Computed values

According to DFT (r2SCAN), CaScP in P4/nmm has a mass density of 2.927 g/cc, a nearest-neighbor distance averaged over all atoms of 2.887 Å, a cell length a of 4.134 Å, a c lattice constant of 7.703 Å and a mean bond length between the Sc site and its 8 nearest neighbours of 2.869 Å. According to r2SCAN+rVV10, a-Ge$_{0.3}$In$_{0.29}$Sn$_{0.29}$Zn$_{0.12}$O$_{1.735}$ (remark: a learned potential made the glass) has a ρ of 5.89 g/cc. At the DFT (r2SCAN) level, AgZn$_{3}$Al$_{3}$ in P6$_{3}$/m (remark: elastically unstable) shows a mass density of 5.86 g/cc. According to hybrid DFT (HSE06), Mg$_{32}$C$_{15}$Sb in Im$\bar{3}$m has a mass density of 2.68 g/cc and a ΔE vs. competing phases of 286 meV per atom. At the DFT (r2SCAN) level, Mg$_{10}$Zn$_{10}$W$_{6}$ON$_{24}$Te in P3 shows a mass density of 6.13 g/cc, a ΔE vs. competing phases of 48 meV per atom and an atomisation energy per atom of 4.62 eV per atom. According to r2SCAN+U, MnVO$_{4}$ in C2/c has a mass density of 3.86 g/cc and a ΔE vs. competing phases of 0 meV per atom. At the DFT (r2SCAN) level, BaNiIrP$_{2}$ in I$\bar{4}$m2 (remark: elastically unstable) shows a mass density of 7.74 g/cc. According to DFT (r2SCAN), In$_{5}$GaP$_{4}$Sb$_{2}$ in Pmm2 has a mass density of 5.069 g/cc, a nearest-neighbor distance averaged over all atoms of 2.595 Å, a cell length a of 4.273 Å, a lattice parameter b of 4.274 Å, a c lattice constant of 18.14 Å and a mean bond length between the P site and its 4 nearest neighbours of 2.548 Å. At the a learned potential level, a-Sb$_{21}$Se$_{74}$Si$_{5}$ (remark: the network and its density may be an artifact of the potential) shows a ρ of 4.653 g/cc and a number density (ρ$_{N}$) of 32.805 atoms/nm³. At the r2SCAN+rVV10 level, YTh3 in C2/m shows a mass density of 10.33 g/cc, a ΔE vs. competing phases of 49 meV per atom, an atomisation energy per atom of 5.80 eV per atom and a N(E$_{F}$) of 1.31 per eV per atom. According to DFT (r2SCAN), Sn2Zn3Se2Te3 in C2/m has a mass density of 6.431 g/cc, a nearest-neighbor distance averaged over all atoms of 2.748 Å, a cell length a of 13.65 Å, a lattice parameter b of 4.112 Å, a c lattice constant of 10.20 Å and a conventional-cell β of 118.5 deg. According to hybrid DFT (HSE06), Fr$_{2}$SnCl$_{4}$ in I4/mmm has a mass density of 4.194 g/cc, a nearest-neighbor distance averaged over all atoms of 3.018 Å, a cell length a of 5.618 Å, a c lattice constant of 17.73 Å and a mean bond length between the Sn site and its 6 nearest neighbours of 2.813 Å. According to r2SCAN+rVV10, Cu2ZnSnTe3Se in Cm has a mass density of 5.99 g/cc, a ΔE vs. competing phases of 42 meV per atom and an atomisation energy per atom of 3.24 eV per atom. At the r2SCAN+rVV10 level, Co$_{2}$ZrSe$_{3}$ in C2/m shows a mass density of 5.84 g/cc, a ΔE vs. competing phases of 64 meV per atom, an atomisation energy per atom of 4.83 eV per atom and a N(E$_{F}$) of 0.35 per eV per atom. According to DFT (r2SCAN), CrNi2Ir in P4/mmm has a mass density of 12.53 g/cc, a ΔE vs. competing phases of 51 meV per atom, an atomisation energy per atom of 5.05 eV per atom and a N(E$_{F}$) of 1.00 per eV per atom. According to DFT (r2SCAN), ordered Ga$_{1.5}$Al$_{0.5}$O$_{3}$ in Pna2$_{1}$ has a mass density of 5.61 g/cc, a ΔE vs. competing phases of 15 meV per atom and an atomisation energy per atom of 5.29 eV per atom. According to r2SCAN+rVV10, a-Si$_{0.5}$B$_{0.39}$Ge$_{0.11}$O$_{1.805}$ (remark: a learned potential made the glass) has a ρ of 2.320 g/cc, a Young's modulus of elasticity of 46.652 GPa, an average cation coordination of 3.611, an average bond length of 1.554 Å and a formation energy per atom (E$_{form}$) of -2.659 eV per atom. At the r2SCAN+rVV10 level, a-As$_{29}$In$_{9}$Sb$_{10}$Se$_{52}$ (remark: a learned potential made the glass) shows a ρ of 4.909 g/cc, a Young's modulus of elasticity of 20.485 GPa, an average number of nearest neighbors per atom of 2.813, an average bond length of 2.570 Å and a formation energy per atom (E$_{form}$) of -0.163 eV per atom. At the r2SCAN+rVV10 level, Rb$_{2}$WS$_{4}$ (rubidium tetrathiotungstate) in C2/m shows a mass density of 3.80 g/cc, a ΔE vs. competing phases of 26 meV per atom and an atomisation energy per atom of 4.34 eV per atom. According to r2SCAN+U, corundum-type dicobalt trioxide has a mass density of 6.49 g/cc. When Co2O3 (phase not stated) is measured, the density is 5.1 g/cm³. At the rev-vdW-DF2 level, CdI2-type zirconium(IV) telluride shows a mass density of 6.44 g/cc, a ΔE vs. competing phases of -52 meV per atom and a N(E$_{F}$) of 0.32 per eV per atom. Experiment gives it a density of 6.38 g/cm³. According to r2SCAN+rVV10, CuZnCoFeS$_{4}$ in I$\bar{4}$ has a mass density of 4.25 g/cc, a ΔE vs. competing phases of 27 meV per atom and an atomisation energy per atom of 4.11 eV per atom. According to DFT (r2SCAN), Co3Ni3In2 in R3m has a mass density of 9.229 g/cc, a nearest-neighbor distance averaged over all atoms of 2.542 Å, a cell length a of 4.190 Å, a c lattice constant of 20.68 Å and a mean bond length between the In site and its 8 nearest neighbours of 2.573 Å. At the DFT (r2SCAN) level, Er$_{2}$Mn$_{3}$Ru$_{4}$B$_{6}$ in R$\bar{3}$m shows a mass density of 8.74 g/cc, a ΔE vs. competing phases of 37 meV per atom and a N(E$_{F}$) of 0.36 per eV per atom. At the rVV10 level, C$_{6}$H$_{12}$N$_{4}$O$_{8}$Ge in P$\bar{1}$ shows a mass density of 1.833 g/cc, a nearest-neighbor distance averaged over all atoms of 1.176 Å, a lattice parameter b of 7.348 Å, a c lattice constant of 12.40 Å and a mean bond length between the Ge site and its 4 nearest neighbours of 1.984 Å. According to DFT (r2SCAN), SrCaMoO$_{5}$ in Pna2$_{1}$ has a mass density of 4.85 g/cc, a ΔE vs. competing phases of 61 meV per atom and an atomisation energy per atom of 5.79 eV per atom. According to DFT (PBEsol), FeCo$_{4}$Pt in F$\bar{4}$3m has a mass density of 11.57 g/cc, a nearest-neighbor distance averaged over all atoms of 2.444 Å, a cell length a of 6.537 Å and a mean bond length between the Fe site and its 16 nearest neighbours of 2.740 Å. At the DFT (r2SCAN) level, Sc$_{4}$Ga$_{2}$O$_{9}$ in P2$_{1}$/c shows a mass density of 4.33 g/cc, a ΔE vs. competing phases of 92 meV per atom and an atomisation energy per atom of 6.33 eV per atom. According to r2SCAN+rVV10, Ag$_{3}$Si$_{5}$As$_{6}$ in I$\bar{4}$3m has a mass density of 5.28 g/cc, a ΔE vs. competing phases of 69 meV per atom and an atomisation energy per atom of 3.73 eV per atom. According to DFT (r2SCAN), NiTi$_{2}$O$_{6}$ in P4$_{2}$/mnm has a mass density of 4.70 g/cc, a ΔE vs. competing phases of 91 meV per atom and an atomisation energy per atom of 5.88 eV per atom. At the DFT (r2SCAN) level, B$_{6}$Co$_{27}$Fe$_{49}$Ta$_{18}$ amorphous alloy (remark: a learned potential made the glass) shows a ρ of 10.3 g/cc. According to r2SCAN+rVV10, CuPd$_{3}$O$_{4}$ in Pmna has a mass density of 7.79 g/cc, a ΔE vs. competing phases of 2 meV per atom and an atomisation energy per atom of 4.27 eV per atom.